Computed values

PET-OMAD-S (machine-learned potential) gives GaAlN2 in P4/mmm a unit cell volume of 35.52 Å³ and a number of atoms in the cell of 4. PBE gives Tl3BiF6 in Fm-3m a unit cell volume (40 atoms) of 944.3 Å³. PET-OMat-S+D3(BJ) (machine-learned potential) predicts that TiSiC2 in R3m has a unit cell volume (hexagonal axes) of 139.7 Å³, a number of atoms in the cell of 12 and a volume per atom of 11.64 Å³. PBEsol gives Mo3O in P-31c a unit cell volume (Z = 4) of 209.3 Å³ and a volume per atom of 13.08 Å³.